{"formula": "Sc3Co8Sn", "sg": "P3m1", "xc": "r²SCAN", "crystallographic density D_x [g/cm3]": 7.28, "formation energy ΔE_cp relative to the most competing phases [meV atom⁻¹]": 27, "cohesion energy [eV per atom]": 4.66, "DOS at the Fermi level [per eV per atom]": 0.74}
{"formula": "La15Ge9O", "sg": "P63mc", "xc": "r²SCAN", "ΔH_f [eV per atom]": -1.03}
{"formula": "Sr3UZr2N6", "sg": "C2/m", "xc": "r²SCAN", "Sr 4d contribution to N(E_F) in states per eV per Sr atom": 0.31, "U 6d contribution to N(E_F) in states per eV per U atom": 0.12, "U 5f contribution to N(E_F) in states per eV per U atom": 0.58, "Zr 4d contribution to N(E_F) in states per eV per Zr atom": 0.41, "N 2p contribution to N(E_F) in states per eV per N atom": 0.031}
{"formula": "K2Zn(NH2)4", "sg": "P-1", "xc": "r²SCAN", "electron Fröhlich parameter α_e": 2.50, "polaron binding energy for electrons [meV]": 106, "electron polaron mass [mₑ]": 0.73, "hole–LO-phonon Fröhlich coupling α_h": 5.42, "polaron binding energy E_p (holes) [meV]": 238, "⟨ħω_LO⟩ [meV]": 41}